Within r2SCAN+rVV10, 1L-WSe2 on a Rh(111) electrode is found to have an unrelaxed work of separation W_sep of 1.304 J m⁻², a height of the monolayer above the substrate surface of 2.381 angstrom, a WF of the contact of 5.186 eV and a vacuum level change (sheet-covered minus bare surface) of -0.769 eV. Within r2SCAN+rVV10, monolayer α-In2Se3 (octahedral In down) on In(101) is found to have an unrelaxed work of separation W_sep of 0.532 J m⁻², a height of the monolayer above the substrate surface of 2.941 angstrom and a WF of the contact of 3.976 eV. Within r2SCAN+rVV10, 1L-GeS on a TiN(110) electrode (remark: the sheet didn't stay whole) is found to have an unrelaxed work of separation W_sep of 3.035 J m⁻², a height of the monolayer above the substrate surface of 2.057 angstrom, a WF of the contact of 3.056 eV and a vacuum level change (sheet-covered minus bare surface) of 1.495 eV. Within r2SCAN+rVV10, 1L-antimonene on a Pt(111) electrode is found to have an unrelaxed work of separation W_sep of 2.00 J m⁻², a height of the monolayer above the substrate surface of 2.29 angstrom, a WF of the contact of 5.82 eV and a vacuum level change (sheet-covered minus bare surface) of -1.28 eV. monolayer arsenene on graphite was studied in r2SCAN+rVV10, where its unrelaxed work of separation W_sep equals 0.270 J m⁻², its height of the monolayer above the substrate surface equals 3.558 angstrom, its WF of the contact equals 4.296 eV and its vacuum level change (sheet-covered minus bare surface) equals 0.325 eV. Within r2SCAN+rVV10, 1L-antimonene on a Tl(10-10) electrode is found to have an unrelaxed work of separation W_sep of 0.445 J m⁻², a height of the monolayer above the substrate surface of 2.772 angstrom, a WF of the contact of 3.669 eV and a vacuum level change (sheet-covered minus bare surface) of 0.359 eV. Within r2SCAN+rVV10, 1L-ZrS2 on a Mg(0001) electrode is found to have an unrelaxed work of separation W_sep of 1.040 J m⁻², a height of the monolayer above the substrate surface of 2.143 angstrom, a WF of the contact of 3.753 eV and a vacuum level change (sheet-covered minus bare surface) of 1.448 eV. 1L-MoSSe (S side down) on a Ni(100) electrode was studied in r2SCAN+rVV10, where its unrelaxed work of separation W_sep equals 1.94 J m⁻², its height of the monolayer above the substrate surface equals 1.92 angstrom, its WF of the contact equals 5.05 eV and its vacuum level change (sheet-covered minus bare surface) equals -0.754 eV. 1L-GaTe on a VSe2 electrode was studied in r2SCAN+rVV10, where its unrelaxed work of separation W_sep equals 0.255 J m⁻², its height of the monolayer above the substrate surface equals 3.58 angstrom, its WF of the contact equals 5.23 eV and its vacuum level change (sheet-covered minus bare surface) equals -0.308 eV.